Formula & Space group & Functional & Result \\
\hline
AlGa$_5$P$_6$ & P31m & r2SCAN meta-GGA & heat of formation -0.55 eV per atom \\
LaNi$_2$(100)/MgS(100) interface & - & r²SCAN+rVV10 & shortest distance across the interface 2.51 angstrom; interface dipole potential 0.289 eV \\
GaRuMnV & P4mm & r2SCAN meta-GGA & Curie point T$_c$ 1120 K; T$_{ord}$ (mean field) 1720 K; Curie-Weiss temperature θ$_{CW}$ -1360 K; magnon bandwidth 789 meV \\
TiBa$_2$OF$_6$ & Cc & r²SCAN + spin-orbit coupling & VB spin splitting 1 meV; energy separation of the spin-split conduction bands 0.00 meV \\